First-principles data

Nb₄Te₃Br₅ (#1) was studied in r2SCAN+D4, where its total magnetic moment per atom equals 0.00 Bohr magnetons per atom.